TiTa<sub>2</sub>NbC<sub>4</sub> (space group No. 8) / DFT-PBE / volume of the conventional unit cell (Z = 2) 176.1 Å³
Si<sub>3</sub>C<sub>5</sub> (space group No. 215) / DFT (LDA) / volume of the conventional unit cell (8 atoms) 71.55 Å³